1. TlPo (Fm-3m, #225): r²SCAN+rVV10 total spin moment per formula unit 0.00 μB